First-principles data

We ran r2SCAN meta-GGA on La2Cu4Zn5 (space group Fmmm) and found that its elastic modulus c44 is 44.9 GPa, its elastic modulus c55 is 48.7 GPa and its elastic modulus c66 is 36.3 GPa.